According to CHGNet 0.3.0 (machine-learned potential), orthorhombic VTaSe4 [Cmmm] has a cell volume (Z = 2) of 274.9 Å³.